formula  symmetry  system  experiment  method  remark  result
GeSi3  P3m1  +1.6% biaxial strain in the (0001) plane  -  AM05  -  hole mass (harmonic mean over directions) 0.186 m_e; energy relative to the unstrained cell 6.837 meV/atom; mean in-plane stress, positive in tension 3.221 GPa
GeSiC2  No. 160  (0001) biaxial strain, ε_∥ = +2.4%, ε_⊥ = 0  -  PBE  -  hole mass (harmonic mean over directions) 0.354 m_e; energy relative to the unstrained cell 18.84 meV/atom; mean in-plane stress, positive in tension 10.07 GPa
GaAlO3  No. 160  (0001) biaxial strain, ε_∥ = +1%, ε_⊥ = 0  -  r2SCAN+D3(BJ)  -  hole mass (harmonic mean over directions) 0.886 m_e; energy relative to the unstrained cell 2.793 meV/atom; mean in-plane stress, positive in tension 4.891 GPa
InAlN2  No. 160  -  -  PBEsol  -  hole mass (harmonic mean over directions) 0.329 m_e; shear modulus (Hill average) 74.81 GPa; Young's modulus (Hill average) 194.5 GPa; elastic constant C11 278.0 GPa; elastic constant C12 103.7 GPa
CsLaS2  No. 166  -  -  PBEsol  doubtful  hole mass (harmonic mean over directions) 0.763 m_e
KMgH3  Pm-3m  -0.75% uniaxial strain along [111]  -  PBEsol  -  hole mass (harmonic mean over directions) 0.647 m_e; shear modulus (Hill average) 34.42 GPa; Young's modulus (Hill average) 79.25 GPa; energy relative to the unstrained cell 0.267 meV/atom; uniaxial stress, positive in tension -0.700 GPa
KZnP  No. 187  -  -  PBEsol  -  hole mass (harmonic mean over directions) 0.242 m_e
Y2AsPO8  No. 119  -  -  PBEsol  -  hole mass (harmonic mean over directions) 3.462 m_e; shear modulus (Hill average) 59.66 GPa; Young's modulus (Hill average) 156.9 GPa; highest zone-centre vibration of the computed cell 1009 cm⁻¹; energy of mixing from YPO4 and YAsO4 in the I41/amd structure 6.638 meV/atom; Poisson's ratio (Hill average) 0.315
cubic CdTe  -  at a pressure of 2 GPa  CdTe (zincblende, F-43m) at ambient pressure: hole mass 0.66 m_e  r2SCAN+rVV10  -  hole mass (harmonic mean over directions) 0.208 m_e
Ge2SSe  P21/c  -  -  GLLB-SC  -  hole mass (harmonic mean over directions) 1.074 m_e
rock-salt SrS  No. 225  +2.4% isotropic strain within the (001) plane  -  PBE  -  hole mass (harmonic mean over directions) 0.536 m_e
cadmoselite (CdSe)  -  -  hole mass 0.6 m_e (density-of-states)  WC  -  hole mass (harmonic mean over directions) 0.159 m_e
K4HCl3  No. 221  -  -  PBEsol  -  hole mass (harmonic mean over directions) 4.067 m_e; shear modulus (Hill average) 10.27 GPa; Young's modulus (Hill average) 25.98 GPa; highest zone-centre vibration of the computed cell 376.9 cm⁻¹; energy of mixing from KCl and KH in the Fm-3m structure 19.40 meV/atom; Poisson's ratio (Hill average) 0.265
cubic BAs  -  +1.5% isotropic strain within the (001) plane  -  PBE+D4  -  hole mass (harmonic mean over directions) 0.222 m_e; energy relative to the unstrained cell 5.700 meV/atom; mean in-plane stress, positive in tension 4.440 GPa
GeS  -  sheet, on the lattice of SnS  -  revPBE  doubtful  hole mass (harmonic mean over directions) 0.410 m_e
Ba3ZrTi2O9  No. 38  -  -  PBE+U  doubtful  hole mass (harmonic mean over directions) 1.387 m_e